First-principles data

We ran r2SCAN on MnIn4SnS8 (R3m) (T = 300 K) (remark: metallic, and in good metals electrons carry most of the heat; the lattice part leaves out scattering by electrons, so may be too high) and found that its lattice thermal conductivity (a) is 2.3 W/(m K), its lattice thermal conductivity (b) is 2.3 W/(m K) and its lattice thermal conductivity (c) is 1.9 W/(m K).

When MgCd5S6 (C222) is calculated with r2SCAN, the lowest optical phonon at the zone centre (negative if imaginary) is 51.97 cm⁻¹, the mean electronic relative permittivity is 5.115 and the long-wavelength refractive index (mean over directions) is 2.262.